Task: estimate the PBEsol, on the structure from HSE06 result for pyrophanite (MnTiO3) (R-3).
Answer: ε_∞ (PBEsol) 7.76